{"formula": "TlMgY", "sg": "P63/mmc", "xc": "r2SCAN", "conventional cell volume (Z = 2) [Å³]": 151.3}
{"formula": "VZrSbO7", "sg": "P-1", "xc": "r2SCAN+rVV10", "unit cell volume (Z = 4) [Å³]": 430.0, "volume per atom [Å³]": 10.75}
{"formula": "InSn", "sg": "Fd-3m", "xc": "MACE-MPA-0 (machine-learned potential)", "conventional cell volume (Z = 16) [Å³]": 875.9}
{"formula": "CsCl-type MgLu", "xc": "LDA", "unit-cell volume [Å³]": 47.25, "number of atoms in the cell": 2}
{"formula": "Ga6Fe6Nd", "sg": "Immm", "xc": "r2SCAN", "cell volume V [Å³]": 378.3, "number of formula units Z": 2}
{"formula": "AlInO3", "sg": "Cmc21", "xc": "LDA", "unit cell volume (20 atoms) [Å³]": 235.0}
{"formula": "CrB-type AlHf", "sg": "Cmcm", "xc": "PBEsol", "unit cell volume (8 atoms) [Å³]": 148.0, "volume per atom [Å³]": 18.50}
{"formula": "Cd2Ag4SiGeS8", "sg": "Pm", "xc": "LDA", "cell volume V (16 atoms) [Å³]": 342.5, "volume per atom [Å³]": 21.41}
{"formula": "TlLa3", "sg": "Pm-3m", "xc": "LDA", "unit cell volume [Å³]": 118.4, "number of atoms in the cell": 4}
{"formula": "Mo5O14Cl2", "sg": "P21", "xc": "r2SCAN+rVV10", "unit-cell volume (42 atoms) [Å³]": 622.9, "volume per atom [Å³]": 14.83}
{"formula": "AlNiPdTi", "sg": "P-6m2", "xc": "r2SCAN", "cell volume [Å³]": 115.7, "number of atoms in the cell": 8}
{"formula": "Bi4SeTe5", "sg": "C2/m", "xc": "r2SCAN", "conventional cell volume (20 atoms) [Å³]": 723.9}